First-principles data

Q: What does DFT-LDA give for Ni2Au2In5Bi [No. 156]?
A: The calculated band gap is 0.00 eV.